formula; symmetry; functional; result
Li3Ba3Cu2P2; R3m; r2SCAN meta-GGA; "unit cell volume (hexagonal axes) 746.7 Å³; number of formula units Z 3"
Sc5Pt4Sn; P4/mmm; r2SCAN meta-GGA; "unit cell volume 187.9 Å³; number of formula units Z 1"